Q: What does r2SCAN+rVV10 give for TaSeI [P63mc]?
A: The volume of the conventional unit cell (Z = 2) is 145.9 Å³.

Q: What does r2SCAN+rVV10 give for TaNbPdSe6 [Cm]?
A: The unit cell volume is 400.5 Å³, the number of formula units Z is 2 and the volume per atom is 22.25 Å³.

Task: estimate the DFT (r2SCAN) result for Li2RhH3 [Cmmm].
Answer: cell volume V (Z = 4) 175.2 Å³ and volume per atom 7.300 Å³

Q: What does PET-OMAD-S (machine-learned potential) give for CsMgCl3 [P63/mmc]?
A: The cell volume (Z = 2) is 276.1 Å³.

Q: What does PBE+D3(BJ) give for WSSe [P3m1]?
A: The volume of the unit cell is 223.2 Å³ and the number of formula units Z is 4.

Q: What does rVV10 give for AsSeCl [C2/m]?
A: The conventional cell volume (Z = 4) is 304.0 Å³ and the volume per atom is 25.33 Å³.

Q: What does r2SCAN+U give for CaPu2F7 [R-3m]?
A: The conventional cell volume (hexagonal axes) is 484.8 Å³ and the number of formula units Z is 3.

Task: estimate the DFT-LDA result for Si3N2P2 [P2_1/m].
Answer: conventional cell volume 195.4 Å³ and number of formula units Z 2

Task: estimate the rigid-ion Morse (force field) result for Mg2SnGeO6 [C2/m].
Answer: cell volume V 204.4 Å³, number of atoms in the cell 20 and volume per atom 10.22 Å³

Task: estimate the DFT (r2SCAN) result for Ba2AsTaO6 [P4/mmm].
Answer: unit cell volume (10 atoms) 141.2 Å³ and volume per atom 14.12 Å³

Q: What does LAK give for rock salt ZrC [Fm-3m]?
A: The conventional cell volume is 106.9 Å³, the number of atoms in the cell is 8 and the volume per atom is 13.36 Å³.

Task: estimate the r2SCAN+rVV10 result for Sn6PTe3S2 [C2/m].
Answer: conventional cell volume (Z = 2) 647.5 Å³

Q: What does GFN1-xTB (tight binding) give for InGaAl2P3As [Pmm2]?
A: The volume of the unit cell is 181.8 Å³ and the number of formula units Z is 1.

Task: estimate the DFT (PBE) result for HfZrTi2Si4 [Pm].
Answer: unit cell volume 130.4 Å³ and number of formula units Z 1

Q: What does DFT-LDA give for ZrCuSiP [P4/nmm]?
A: The volume of the unit cell is 116.6 Å³ and the number of atoms in the cell is 8.

Task: estimate the DFT-LDA result for HgInAt4 [I-4].
Answer: cell volume 513.7 Å³, number of formula units Z 2 and volume per atom 42.81 Å³

Task: estimate the DFT (r2SCAN) result for Zr3N4 [Cmmm].
Answer: unit cell volume 189.0 Å³, number of atoms in the cell 14 and volume per atom 13.50 Å³

Task: estimate the hybrid DFT (HSE06) result for BiTa7O19 [P-6c2].
Answer: unit cell volume 670.1 Å³ and number of formula units Z 2

Task: estimate the DFT (r2SCAN) result for BaPdBiO6 [P312].
Answer: unit-cell volume (9 atoms) 146.8 Å³ and volume per atom 16.31 Å³

Q: What does DFT (r2SCAN) give for monoclinic ZrO2 [P21/c]?
A: The unit cell volume is 141.9 Å³ and the number of atoms in the cell is 12.

Q: What does DFT (PBE) give for ZrTiSi2 [Pmm2]?
A: The unit cell volume (4 atoms) is 65.69 Å³ and the volume per atom is 16.42 Å³.

Q: What does DFT (r2SCAN) give for hexagonal YPO4 [P6222]?
A: The unit cell volume is 255.6 Å³ and the number of formula units Z is 3.

Q: What does r2SCAN+U give for Ni2SiO4 spinel?
A: The cell volume V (56 atoms) is 523.0 Å³.

Task: estimate the hybrid DFT (HSE06) result for FeSn4 [P4/mcc].
Answer: unit cell volume (10 atoms) 222.6 Å³ and volume per atom 22.26 Å³

Q: What does r2SCAN+rVV10 give for CsKS3 [Cmc2_1]?
A: The unit cell volume (20 atoms) is 595.8 Å³.

Q: What does HSE12s+SOC give for In2AlBi3 [Cm]?
A: The unit cell volume is 347.5 Å³, the number of atoms in the cell is 12 and the volume per atom is 28.95 Å³.

Task: estimate the PET-OMat-S (machine-learned potential) result for Ti4GaSiN2 [P-6m2].
Answer: cell volume V 102.3 Å³, number of atoms in the cell 8 and volume per atom 12.79 Å³

Task: estimate the PET-OMat-S+D3(BJ) (machine-learned potential) result for Ba3SrBi2In2S10 [Cm].
Answer: unit-cell volume 950.6 Å³ and number of formula units Z 2

Task: estimate the hybrid DFT (HSE06) result for NaZnSb [P4/nmm].
Answer: cell volume (Z = 2) 147.7 Å³

Q: What does PET-OMat-S (machine-learned potential) give for Ta3Zr2CN4 [P3m1]?
A: The unit cell volume (10 atoms) is 116.2 Å³.

Q: What does DFT (PBEsol) give for Nb2Cr6Sn [Immm]?
A: The volume of the unit cell is 243.9 Å³ and the number of formula units Z is 2.

Q: What does PET-OMat-S (machine-learned potential) give for HfZr2GeO8 [P-4m2]?
A: The unit-cell volume (Z = 1) is 135.4 Å³ and the volume per atom is 11.29 Å³.